Calculated properties

compound & space group & theory & remark & result \\
\hline
UOIBr & Pc & r2SCAN+rVV10 & - & mean electron effective mass 5.30 electron masses \\
Y₂ZrZn₆ & P6/mmm & r2SCAN & - & unscreened plasma energy of free electrons 4.33 eV; least unscreened plasma energy over polarisations 3.53 eV; lowest plasmon 14.01 eV; plasmonic quality −ε1/ε2 at 633 nm 0.41; sunlight absorbed by an opaque piece 43 %; daylight through a 10 nm film 39 % \\
EuSnI4 & C2/m & r2SCAN+rVV10 & - & formation energy -1.2 eV per atom \\
Y₄BSe₂S & I4̄m2 & r2SCAN & - & field gradient Vzz (B) -0.57 ×10²¹ V/m²; field gradient's asymmetry (B) 0.00; quadrupole coupling size (B) 0.555 MHz; highest NQR line (B) 0.278 MHz; field gradient Vzz (S) -1.45 ×10²¹ V/m²; field gradient's asymmetry (S) 0.00 \\
AgInS₂ (110) on an AgAlSe₂ (110) substrate, lattice match 3 & - & r2SCAN+rVV10 with dielectric-dependent hybrid r2SCAN band edges & this method missed its lab check & valence offset (film less substrate) -0.09 eV; conduction offset (film less substrate) -1.11 eV \\
Th₈PaNi₁₈Ir₂₇ & P6/mmm & r2SCAN & - & shear modulus 94 GPa; Young's modulus 250 GPa \\
Si (001)/Mo₃Ge interface & - & r2SCAN with HSE06 band edges & - & electron barrier 0.678 eV; hole barrier 0.441 eV \\
CaLaCo₂ & Amm2 & r2SCAN & - & field gradient Vzz (Ca) 0.97 ×10²¹ V/m²; field gradient's asymmetry (Ca) 0.72; quadrupole coupling size (Ca) 0.953 MHz; highest NQR line (Ca) 0.193 MHz; field gradient Vzz (La) -7.89 ×10²¹ V/m²; field gradient's asymmetry (La) 0.69 \\